Simulation summary

* GaAlPAs (space group No. 25): PBEsol cell volume V (4 atoms) 85.95 Å³